| Crystal | Space group | Functional | Remark | Result |
|---|---|---|---|---|
| LaCuGa$_{2}$ | Cmmm, no. 65 | DFT-r2SCAN | - | unit cell volume (16 atoms) 326.1 Å³; volume per atom 20.38 Å³ |
| CsAlSi | P6$_{3}$/mmc, no. 194 | DFT-PBEsol | - | unit cell volume 190.5 Å³; number of atoms in the cell 6; volume per atom 31.75 Å³ |
| Cs$_{2}$NaSbBr$_{6}$ | Fm$\bar{3}$m, no. 225 | BEEF-vdW | - | unit cell volume 1571 Å³; number of formula units Z 4; volume per atom 39.29 Å³ |
| MgPtP | P-6m2 | SevenNet-l3i5 (machine-learned potential) | - | volume of the unit cell 53.28 Å³; number of formula units Z 1; volume per atom 17.76 Å³ |
| Si$_{2}$S$_{3}$ | P$\bar{3}$1m, no. 162 | r²SCAN+rVV10 | - | unit cell volume 192.2 Å³; number of formula units Z 2 |
| Sr$_{2}$LaNi$_{3}$O$_{7}$ | Pmm2, no. 25 | PBE+U | - | unit cell volume 177.3 Å³; number of formula units Z 1; volume per atom 13.64 Å³ |
| CaAl$_{2}$HfO$_{6}$ | R32, no. 155 | MACE-MPA-0+D3(BJ) (machine-learned potential) | - | volume of the unit cell (hexagonal axes) 295.6 Å³; number of atoms in the cell 30 |
| CaMg$_{5}$Se$_{6}$ | C2/m, no. 12 | DFT-r2SCAN | - | cell volume V (Z = 2) 514.4 Å³ |
| Cu2Ga | R3m | DFT-r2SCAN | - | unit-cell volume (hexagonal axes) 1940 Å³; number of atoms in the cell 153 |
| Ca$_{2}$BaTe$_{3}$ | P$\bar{3}$m1, no. 164 | PET-OMAD-S (machine-learned potential) | - | cell volume V 206.9 Å³; number of atoms in the cell 6 |
| Cs$_{2}$CaThSe$_{4}$ | P2/m, no. 10 | DFT-PBEsol | - | unit-cell volume 266.3 Å³; number of atoms in the cell 8; volume per atom 33.29 Å³ |
| Tl2AgGeCl5 | Cmc21 | r²SCAN+rVV10 | - | unit cell volume 971.6 Å³; number of formula units Z 4 |
| Y$_{6}$BiSb$_{2}$O$_{6}$ | Fmmm, no. 69 | DFT-PBEsol | doubtful: it relaxed to a cell whose proportions differ from the given one's by over 8% | conventional cell volume 1155 Å³; number of atoms in the cell 60; volume per atom 19.24 Å³ |
| BaLaAgS$_{3}$ | Cmcm, no. 63 | MACE-MPA-0 (machine-learned potential) | - | unit cell volume 641.3 Å³; number of formula units Z 4 |
| Ba$_{2}$UMnS$_{6}$ | Fm$\bar{3}$m, no. 225 | DFT-r2SCAN | - | unit cell volume (40 atoms) 1000 Å³; volume per atom 25.01 Å³ |
| C$_{16}$H$_{13}$N$_{3}$O$_{3}$ | R3, no. 146 | r²SCAN+rVV10 | - | unit cell volume (hexagonal axes) 1017 Å³; number of atoms in the cell 105 |
| HgCl2 | Cmc21 | r²SCAN+D3(BJ) | doubtful | volume of the unit cell 335.0 Å³; number of atoms in the cell 12; volume per atom 27.92 Å³ |
| full-Heusler Ni2HfSn | Fm-3m | DFT-r2SCAN | - | conventional cell volume (16 atoms) 241.4 Å³ |
| Ta$_{3}$Si | P4$_{2}$/n, no. 86 | DFT-r2SCAN | - | unit-cell volume 537.0 Å³; number of atoms in the cell 32 |
| W$_{6}$PbGe$_{2}$P$_{3}$ | Cmm2, no. 35 | DFT-HSE06 | - | unit cell volume 373.1 Å³; number of atoms in the cell 24 |
| AgHg2GaS4 | I-42m | PET-OMat-S (machine-learned potential) | - | unit-cell volume (16 atoms) 391.8 Å³ |
| Sr3CaAu2Zn6 | Pm | PET-OMat-S (machine-learned potential) | - | volume of the unit cell 296.5 Å³; number of formula units Z 1 |
| A15 Zr$_{3}$Au | - | DFT (LDA) | - | volume of the unit cell (Z = 2) 158.1 Å³; volume per atom 19.76 Å³ |
| RhHf | Pm$\bar{3}$m, no. 221 | SOGGA11 | - | volume of the conventional unit cell 35.37 Å³; number of atoms in the cell 2; volume per atom 17.69 Å³ |
| CuInPCl | I212121 | DFT-PBEsol | - | unit-cell volume 362.3 Å³; number of atoms in the cell 16 |
| TiRhGe | P6$_{3}$/mmc, no. 194 | DFT-r2SCAN | - | volume of the unit cell 87.71 Å³; number of formula units Z 2 |
| Ge$_{2}$SeTe | R$\bar{3}$m, no. 166 | DFT-PBEsol | - | unit cell volume (hexagonal axes) 281.7 Å³; number of atoms in the cell 12 |
| rhombohedral BiFeO3 | R3c | HSE06+D3 | - | unit cell volume (hexagonal axes) 363.6 Å³; number of atoms in the cell 30 |
| ZrAs$_{2}$O$_{6}$F$_{2}$ | P$\bar{3}$m1, no. 164 | r²SCAN+D3(BJ) | - | volume of the conventional unit cell (Z = 1) 162.8 Å³; volume per atom 14.80 Å³ |
| rock-salt RbBr | Fm-3m | PET-OMAD-S (machine-learned potential) | - | conventional cell volume 320.7 Å³; number of atoms in the cell 8 |
| La$_{3}$O$_{3}$(O$_{2}$)$_{2}$ | P2$_{1}$/m, no. 11 | DFT-r2SCAN | - | unit cell volume (40 atoms) 596.4 Å³; volume per atom 14.91 Å³ |
| ZrTaRu$_{2}$ | Fm$\bar{3}$m, no. 225 | MACE-MPA-0 (machine-learned potential) | - | volume of the conventional unit cell 269.2 Å³; number of formula units Z 4 |